DFT results

CaMgIr [Pnma] | r2SCAN | theoretical energy gap including spin-orbit interaction 0.00 eV